Simulation summary

We ran HSE06 on In substituting for Si (InSi) in a-SiNO (atomic ratio Si:N:O = 40:40:20) (arithmetic mean over sites) (remark: this method missed its lab check in oxides; a learned potential made the glass) and found that its vertical charge transition level above the VBM, charge 0 to -1 is 1.91 eV and its vertical trap depth below the conduction band edge for q = 0 → -1 is 2.77 eV.
We ran HSE06 on Se substituting for O (SeO) in a-TaO (atomic ratio Ta:O = 28.6:71.4) (arithmetic mean over sites) (remark: this method missed its lab check; a learned potential made the glass; only 1 of 6 sites gave a value) and found that its vertical charge transition level above the VBM, charge +2 to +1 is 4.56 eV and its vertical trap depth below the conduction band edge for q = +2 → +1 is 0.32 eV.
When a Cl interstitial ($\mathrm{Cl_{i}}$) in a-GeO (atomic ratio Ge:O = 33.3:66.7) (arithmetic mean over sites) is calculated with HSE06 (remark: this method missed its lab check; a learned potential made the glass; only 1 of 6 sites gave a value), the vertical charge transition level above the VBM, charge -1 to 0 is 0.95 eV and the vertical trap depth below the conduction band edge for q = -1 → 0 is 4.20 eV.
When vanadium substituting for Si in a-NaSiO (atomic ratio Na:Si:O = 22.2:22.2:55.6) (arithmetic mean over sites) is calculated with HSE06 (remark: this method missed its lab check; a learned potential made the glass; HSE06 spreads holes too much in silica), the vertical charge transition level above the VBM, charge +1 to 0 is 3.15 eV, the vertical trap depth below the conduction band edge for q = +1 → 0 is 2.06 eV, the vertical charge transition level above the VBM, charge 0 to +1 is -0.03 eV, the vertical trap depth below the conduction band edge for q = 0 → +1 is 5.25 eV, the vertical charge transition level above the VBM, charge -1 to 0 is 2.01 eV and the vertical trap depth below the conduction band edge for q = -1 → 0 is 3.21 eV.